compound, space group, theory, electronic DOS at the Fermi energy [per eV per atom]
orthorhombic Zr4AsP2, "Cmcm, orthorhombic", r²SCAN, 0.58
monoclinic Co4Rh3Ir2, "C2/m, monoclinic", r²SCAN, 0.78
orthorhombic Sr12Au5In, "Immm, orthorhombic", r²SCAN, 0.75
tetragonal BaMgAlSi2, "I-4m2, tetragonal", r²SCAN, 0.39
tetragonal LaPt2P2, "P4/nmm, tetragonal", r²SCAN, 0.27
orthorhombic PtAsS, "Pca21, orthorhombic", r²SCAN, 0.44
cubic MnNiPtAl, "F-43m, cubic", r²SCAN, 0.61
B2 CuZn, -, r²SCAN, 0.23
rhombohedral Ag3PdF8, "R-3m, rhombohedral", r²SCAN, 0.37
orthorhombic LaRh5As2, "Immm, orthorhombic", r²SCAN, 0.56
Ti2Ir2In, P4/mbm, r²SCAN, 0.68
tetragonal Mg6In2N, "P4/mmm, tetragonal", r²SCAN, 0.29
orthorhombic La3RhGe2, "Pnma, orthorhombic", r²SCAN, 0.16
rhombohedral ScNb2Fe9, "R-3m, rhombohedral", r²SCAN, 0.56
orthorhombic MoRu3, "Pmmn, orthorhombic", r²SCAN, 0.98
tetragonal LaCeOs2P2O2, "P4mm, tetragonal", r²SCAN, 0.54
orthorhombic TaMnRuPt, "Pmmm, orthorhombic", r²SCAN, 0.52
monoclinic RbSn4S8, "C2/m, monoclinic", r²SCAN+rVV10, 0.23
Sc4CoAl3, P4/mmm, r²SCAN, 0.36
cubic Ta3Rh, "Pm-3n, cubic", r²SCAN, 0.37
tetragonal Rh5Ir2Zn, "I4/mmm, tetragonal", r²SCAN, 1.07
monoclinic Pd2PtSn4, "C2/m, monoclinic", r²SCAN, 0.37
MoZn, P21/m, r²SCAN, 0.40
tetragonal LaYGa6, "P4/mmm, tetragonal", r²SCAN, 0.49